Computed values

Q: What does r2SCAN+rVV10 with HSE06 band edges give for Sb on Sn's site in Cu2CdSnTe2S2 in Fmm2?
A: The transition level above valence band (+1/0) is 0.27 eV, the transition level below conduction band (+1/0) is 0.29 eV, the transition level above valence band (0/-1) is 0.47 eV and the transition level below conduction band (0/-1) is 0.09 eV.

Task: estimate the HSE result for Sb on Te's site in Ga4GeSb2Te in I-42m.
Answer: transition level above valence band (0/-1) 0.01 eV and transition level below conduction band (0/-1) 0.90 eV

Task: estimate the HSE result for Ba vacancy in BaSi6ON8 in Imm2.
Answer: transition level above valence band (-1/-2) 1.28 eV and transition level below conduction band (-1/-2) 4.35 eV

Task: estimate the HSE result for a nitrogen substitutional on selenium in monoclinic YScSe$_3$ in C2/m, #12 (8j site at (0.24, 0.16, 0.25)).
Answer: transition level above valence band (0/-1) 0.01 eV and transition level below conduction band (0/-1) 1.43 eV

Task: estimate the HSE result for a hydrogen interstitial defect in monoclinic InGa$_2$Sb$_3$ in Cc, #9 (remark: further charges may be stable).
Answer: transition level above valence band (+1/-1) 0.58 eV and transition level below conduction band (+1/-1) 0.06 eV

Q: What does r2SCAN with HSE06 band edges give for a nitrogen substitutional on oxygen in triclinic Na$_2$Ca$_3$Si$_6$O$_{16}$ in P$\bar{1}$, #2 (Wyckoff position 2i (0.28, 0.02, 0.54))?
A: The transition level above valence band (0/-1) is 2.43 eV and the transition level below conduction band (0/-1) is 3.66 eV.

Task: estimate the HSE result for a nitrogen substitutional on oxygen in tetragonal CaZrV$_2$O$_8$ in I$\bar{4}$m2, #119 (Wyckoff position 8i (0.2, 0, 0.66)) (remark: further charges may be stable).
Answer: transition level above valence band (+3/+2) 1.53 eV, transition level below conduction band (+3/+2) 2.45 eV, transition level above valence band (+2/0) 1.65 eV, transition level below conduction band (+2/0) 2.33 eV, transition level above valence band (0/-1) 1.92 eV and transition level below conduction band (0/-1) 2.06 eV

Q: What does HSE give for Sb on S's site in RbSbS2 in P-1 (site 2i at 0.29 0.38 0.62) (remark: further charges may be stable)?
A: The transition level above valence band (+3/+1) is 1.01 eV, the transition level below conduction band (+3/+1) is 1.68 eV, the transition level above valence band (+1/0) is 1.20 eV, the transition level below conduction band (+1/0) is 1.49 eV, the transition level above valence band (0/-1) is 1.36 eV and the transition level below conduction band (0/-1) is 1.33 eV.

Q: What does HSE give for a carbon substitutional on oxygen in hexagonal La$_2$O$_3$ in P$\bar{3}$m1, #164 (remark: the host may rearrange around C_O(+6); C_O(+6) may not be converged; the host may rearrange around C_O(+4))?
A: The transition level above valence band (+6/+4) is 2.49 eV and the transition level below conduction band (+6/+4) is 2.82 eV.

Task: estimate the r2SCAN+rVV10 with HSE06 band edges result for a missing sulfur atom in trigonal ordered W$_{0.5}$Mo$_{0.5}$Se$_{0.5}$S$_{1.5}$ in P3m1, #156 (Wyckoff site 1b, x = 1/3, y = 2/3, z = 0.43).
Answer: transition level above valence band (0/-1) 0.79 eV, transition level below conduction band (0/-1) 0.33 eV, transition level above valence band (-1/-2) 1.09 eV and transition level below conduction band (-1/-2) 0.03 eV

Q: What does r2SCAN with HSE06 band edges give for a missing germanium atom in monoclinic CaMg$_3$GeN$_4$ in Cm, #8?
A: The transition level above valence band (+2/0) is 0.95 eV, the transition level below conduction band (+2/0) is 1.38 eV, the transition level above valence band (-3/-4) is 2.19 eV and the transition level below conduction band (-3/-4) is 0.13 eV.

Task: estimate the r2SCAN+rVV10 with HSE06 band edges result for interstitial hafnium in 1T-HfSe$_2$.
Answer: transition level above valence band (+4/+3) 0.68 eV and transition level below conduction band (+4/+3) 0.47 eV